* DyNi12B6 (R-3m): DFT (r2SCAN) modulus of rigidity 106 GPa, modulus of elasticity in tension 273 GPa, Poisson ratio 0.29, crystallographic density Dx 8.28 g cm⁻³, incompressibility K 216 GPa, universal anisotropy 0.19
* Ni3O2(BO3) (P2/m): r2SCAN+U modulus of rigidity 76.2 GPa, modulus of elasticity in tension 202 GPa, Poisson ratio 0.33, crystallographic density Dx 5.40 g cm⁻³, incompressibility K 190 GPa, universal anisotropy 0.76